Crystal  Space group  System  Method  Longest Fe–neighbour distance in the first coordination sphere [angstrom]  Volumetric strain [%]
marcasite-type FeSe2  Pnnm  at 2 GPa  PBEsol  2.334  -1.379